First-principles data

According to r²SCAN, neutral V_Zn in junitoite (CaZn2Si2O7·H2O) (in the zinc-rich limit) has a change in total magnetic moment of 0.0 μB.